First-principles data

alpha-As2Cu2O7, T/K = 300 | r²SCAN | median group velocity vg of the heat carriers 2.3 km/s
Ba2NbWN5 (Cmc21), at 600 K | r²SCAN | κ-weighted median phonon group velocity for transport along the least conductive direction 1.9 km/s | median lifetime of heat-carrying phonons along the direction of lowest thermal conductivity 9.4 ps